First-principles data

r2SCAN with HSE06 band edges run on CuSr2O2Br [R-3m, rhombohedral], F-for-O substitution finished: unpaired electrons (charge +1) = 0.00, unpaired electrons (charge 0) = 1, unpaired electrons (charge -1) = 0.00
r2SCAN with HSE06 band edges run on chalcopyrite zinc tin nitride, C-for-N substitution finished: unpaired electrons (charge +2) = 1, unpaired electrons (charge 0) = 1, unpaired electrons (charge -1) = 0.00
r2SCAN+rVV10 with HSE06 band edges run on MgZnSe2 [Pna21], Li on Mg's site (remark: further charges may be stable) finished: unpaired electrons (charge 0) = 1, unpaired electrons (charge -1) = 0.00